Computed values

HfNbC2 in P4/mmm was studied in MACE-MPA-0 (machine-learned potential), where its volume of the unit cell equals 47.91 Å³ and its number of formula units Z equals 1.
Within PET-OMat-S (machine-learned potential), MgS3Sr2 in P-3m1, trigonal is found to have a volume of the unit cell of 145.6 Å³ and a number of formula units Z of 1.
Mg3SbP in P21/m was studied in r2SCAN+rVV10, where its volume of the unit cell equals 225.6 Å³ and its number of atoms in the cell equals 10.
Within r2SCAN, BeO4SiTl2 in R3, rhombohedral is found to have a volume of the unit cell (hexagonal axes, 24 atoms) of 317.8 Å³ and a volume per atom of 13.24 Å³.
CaGa3NiY in I-4m2, tetragonal was studied in PBEsol, where its volume of the unit cell (24 atoms) equals 478.6 Å³.
Within PET-MAD-S 1.6 (machine-learned potential), InAl5N6 in P3m1 is found to have a volume of the unit cell (12 atoms) of 134.8 Å³.
Within r2SCAN, Ga3GeMgP5 in I-42d, tetragonal is found to have a volume of the unit cell of 1675 Å³ and a number of atoms in the cell of 80.
La2ZnSn in Pmm2 was studied in r2SCAN+rVV10, where its volume of the unit cell equals 113.7 Å³ and its number of atoms in the cell equals 4.
Within r2SCAN, AlCa4CdPd4 in Pmmm, orthorhombic is found to have a volume of the unit cell of 223.3 Å³ and a number of formula units Z of 1.
Within SevenNet-l3i5 (machine-learned potential), AlCu3 in P4/mmm, tetragonal is found to have a volume of the unit cell of 49.82 Å³, a number of formula units Z of 1 and a volume per atom of 12.46 Å³.
Within r2SCAN, AcNaSe2 in R-3m, rhombohedral is found to have a volume of the unit cell (hexagonal axes) of 366.1 Å³ and a number of formula units Z of 3.
Within PET-MAD-S 1.6 (machine-learned potential), Au6BiGa in Pmm2, orthorhombic (remark: doubtful: it relaxed to a cell whose proportions differ from the given one's by over 8%) is found to have a volume of the unit cell of 158.7 Å³ and a number of atoms in the cell of 8.
Within PBEsol+D3, Br3ClLi8O2 in Amm2, orthorhombic is found to have a volume of the unit cell (28 atoms) of 392.1 Å³.
Mg2SSe in P-4m2 was studied in PET-MAD-S 1.6 (machine-learned potential), where its volume of the unit cell equals 97.97 Å³ and its number of formula units Z equals 1.
Within PBEsol, Ti3FeCo2 in P4/mmm is found to have a volume of the unit cell of 75.64 Å³ and a number of atoms in the cell of 6.
Within PET-MAD-S 1.6 (machine-learned potential), GaN3ScY in P3m1, trigonal is found to have a volume of the unit cell of 70.28 Å³, a number of formula units Z of 1 and a volume per atom of 11.71 Å³.